With r2SCAN+rVV10, we obtain for TeSe [Cmcm] an absorption of a small sphere in water (400 to 700 nm) of 3.7 μm²/μm³ and an absorption of a small sphere in water (700 to 1350 nm) of 0.65 μm²/μm³. With r2SCAN+rVV10, we obtain for Sr5LaSe6 [C2/m] an absorption of a small sphere in water (400 to 700 nm) of 0.86 μm²/μm³ and an absorption of a small sphere in water (700 to 1350 nm) of 8.3 μm²/μm³. Calculations on Li7Mg [Fm-3m] with r2SCAN yield an absorption of a small sphere in water (400 to 700 nm) of 62 μm²/μm³ and an absorption of a small sphere in water (700 to 1350 nm) of 1.2 μm²/μm³. With r2SCAN, we obtain for BaRhAl [Pnma] an absorption of a small sphere in water (400 to 700 nm) of 22 μm²/μm³ and an absorption of a small sphere in water (700 to 1350 nm) of 7.1 μm²/μm³. With r2SCAN+rVV10, we obtain for ScSnTe [P4/nmm] an absorption of a small sphere in water (400 to 700 nm) of 12 μm²/μm³ and an absorption of a small sphere in water (700 to 1350 nm) of 7.0 μm²/μm³. With r2SCAN, we obtain for LaMg5Cu2 [Immm] an absorption of a small sphere in water (400 to 700 nm) of 22 μm²/μm³ and an absorption of a small sphere in water (700 to 1350 nm) of 3.9 μm²/μm³. Calculations on BaLaAu10 [Pmmm] with r2SCAN yield an absorption of a small sphere in water (400 to 700 nm) of 27 μm²/μm³ and an absorption of a small sphere in water (700 to 1350 nm) of 6.0 μm²/μm³. Calculations on ScNiGaN [P4/nmm] with r2SCAN yield an absorption of a small sphere in water (400 to 700 nm) of 17 μm²/μm³ and an absorption of a small sphere in water (700 to 1350 nm) of 11 μm²/μm³. Calculations on HoRhIn5 [P4/mmm] with r2SCAN yield an absorption of a small sphere in water (400 to 700 nm) of 14 μm²/μm³ and an absorption of a small sphere in water (700 to 1350 nm) of 5.0 μm²/μm³. With r2SCAN, we obtain for ZrAsTe [Immm] an absorption of a small sphere in water (400 to 700 nm) of 9.9 μm²/μm³ and an absorption of a small sphere in water (700 to 1350 nm) of 4.7 μm²/μm³. Calculations on TiNb2S6 [C2/m] with r2SCAN+rVV10 yield an absorption of a small sphere in water (400 to 700 nm) of 19 μm²/μm³ and an absorption of a small sphere in water (700 to 1350 nm) of 7.6 μm²/μm³. With r2SCAN, we obtain for Ca2MgRh3 [P6_3/mmc] an absorption of a small sphere in water (400 to 700 nm) of 18 μm²/μm³ and an absorption of a small sphere in water (700 to 1350 nm) of 3.5 μm²/μm³.